Computed values

Li2Ba2BiAs in P-6m2, no. 187 / LDA / volume of the unit cell (6 atoms) 170.4 Å³